First-principles data

formula  symmetry  case  theory  remark  result
YCo12B6  R-3m  V_Y^{0}, μ_Y at the Y-rich limit  r2SCAN  -  unrelaxed formation energy 5.70 eV; change of net moment 3.1 μB
Sr2FeO3F  P4/nmm  (100) surface, ending in Sr2FeO3F over Sr2FeO3F, from the bulk band edges  HSE06  -  surface electron affinity 0.79 eV
CsCrP2O7  P21/c  -  r²SCAN+U shifted to the HSE06 gap  -  onset of direct absorption at 1 per μm 4.94 eV; theoretical onset above band gap 0.02 eV; onset of direct absorption at 10 per μm 6.25 eV; direct absorption at 589 nm 0.00 per μm; efficiency of an ideal solar cell 0.5 μm thick by direct absorption 0.0 %
La2Cr2C3  C2/m  -  r2SCAN  -  states at the Fermi level per eV per atom of its element (La 5d) 0.43; states at the Fermi level per eV per atom of its element (La 4f) 0.070; states at the Fermi level per eV per atom of its element (Cr 3d) 0.76; states at the Fermi level per eV per atom of its element (C 2p) 0.091
Ho2Si4CN6  P21/c  Mg_Ho, Wyck. 4e, frac. coords [0.17, 0.07, 0.91]  HSE06  further charges may be stable; 4f levels left out  transition level above valence band (0/-1) 0.65 eV; transition level below conduction band (0/-1) 3.78 eV
Mg4Ag5Al  P4/mmm  -  r2SCAN  -  field gradient Vzz (Al) -0.59 ×10²¹ V/m²; field gradient's asymmetry (Al) 0.00; quadrupole coupling size (Al) 2.08 MHz; highest NQR line (Al) 0.625 MHz
La4PdO7  C2/m  -  GW (G0W0 from r²SCAN)  -  theoretical band gap 2.09 eV
MgSbF6  R-3  -  r2SCAN  without LO-TO splitting  highest zone-center phonon frequency 562 cm-1
Ca4AsSbO  I4mm  biaxially strained by +1.6% in the (100) plane, cell otherwise fixed  GW (G0W0 from PBE)  -  theoretical band gap 2.24 eV
Na5Hf2F13  C2/m  F_i, under the most favorable growth conditions for the defect  r²SCAN with HSE06 band edges  further charges may be stable  formation energy with Fermi level at valence band top (charge 0) 0.19 eV; formation energy with Fermi level at valence band top (charge -1) 3.71 eV
CaAu2Zn  R-3m  -  r2SCAN  -  states at the Fermi level 0.38 per eV per atom
In5Ga2Sn2  C2/m  -  r2SCAN  -  absorption of a small sphere in water (400 to 700 nm) 6.7 μm²/μm³; absorption of a small sphere in water (700 to 1350 nm) 1.7 μm²/μm³
RhCu3  P-6m2  -  HSE06  -  formation energy 0.03 eV/atom
CaPuTi2O6  Pc  -  r²SCAN+U  -  energy above hull 0.0 meV/atom; density 6.75 g/cm³
MnAg2Au  I4/mmm  -  r²SCAN+SOC  -  orbital moments (spins along a, Ag) 0.004 μB; orbital moments (spins along a, Au) 0.023 μB
Ta5Co4P4  I4/m  -  r2SCAN  -  elastic constant (C16) 0.4 GPa
OsAl2  I4/mmm  -  r²SCAN shifted to the HSE06 gap  -  refractive index at long wavelengths 3.70; electronic permittivity 13.7; refractive index at 589 nm 4.26; birefringence at long wavelengths 0.129; birefringence at 589 nm 0.179; onset of direct absorption at 1 per μm 2.11 eV
Rb2Pa2USe6  C2/m  -  r²SCAN+rVV10  -  nearest neighbours (Pa–Se) 2.90 Å; nearest neighbours (U–Se) 2.95 Å; nearest neighbours (Rb–Se) 3.43 Å
C2H6O6  P21/c  external pressure of 3 GPa  r²SCAN+D3(BJ)  -  lowest optical phonon at the zone centre (negative if imaginary) 67.36 cm⁻¹
Ti4WIr3  Im-3m  -  PBEsol with the coupling to phonons, with spin-orbit coupling  -  Sommerfeld coefficient γ, with spin-orbit coupling 28.15 mJ/(mol K²)
film of AlGaN2 (010) [Pmc21] on TaC (100) [Fm-3m]  -  -  r²SCAN+rVV10  carriers leaked into the film; an idealized interface; this method failed its lab check  inverse interface capacitance with relaxed ions -1.7 m²/F; added equivalent oxide thickness with relaxed ions -0.6 Å
Bi8S9O3  P1  -  PBEsol  -  mean electron effective mass 0.46 m_e
AgAlTe2 (silver aluminum ditelluride)  I-42d  (101) slab, outermost layer Te, subsurface Al and, on the other side, outermost layer Ag, subsurface Te  r²SCAN+rVV10  -  mean surface energy 0.45 J/m²; mean tensile surface stress averaged over directions 0.1 N/m
CoRhGa2  P4/mmm  -  r²SCAN+SOC  -  orbital moments (spins along c, Co) 0.047 μB; orbital moments (spins along a, Co) 0.047 μB
ZrNiRuAl  F-43m  -  r2SCAN  -  elastic constant (C11) 230 GPa; elastic constant (C12) 150 GPa; elastic constant (C44) 87.4 GPa
zinc-blende boron nitride  -  (C_B + C_B) complex  PBE0  -  transition level above valence band (+2/+1) 4.31 eV; transition level above valence band (+1/0) 4.39 eV
MnRh2TeO8  P2/m  -  HSE06  -  theoretical band gap 0.00 eV
BaZn2O3  Immm  -  ensemble Monte Carlo (on r²SCAN's valleys corrected by HSE06)  -  maximum drift velocity of electrons 1.88 10⁷ cm/s; field at which electrons reach 90% of their maximum velocity 300 kV/cm; electron mobility along the field by Monte Carlo 130 cm²/(V s); mean energy of electrons at 300 kV/cm 0.153 eV; mean velocity of electrons over their first 50 nm at 300 kV/cm 1.63 10⁷ cm/s; drift velocity of electrons at 300 kV/cm 1.70 10⁷ cm/s
In6TeO12  R-3  -  r2SCAN  -  bulk modulus 171 GPa
Ir3Si  I4/mcm  -  r2SCAN  -  phonon-limited resistivity at 300 K 79.0 μΩ cm
Tl6WO12  R-3  on the lattice of La6WO12  HSE06  -  mean distance to the nearest neighbour 2.041 Å; mean distance from the Tl site to its 7 nearest neighbours 2.495 Å
Cu2MoTe4  I-42m  -  r²SCAN+rVV10 and r²SCAN  signs depend on the cell's orientation  piezoelectric strain coefficient (d14) -7.0 pC/N; piezoelectric strain coefficient (d36) 1.4 pC/N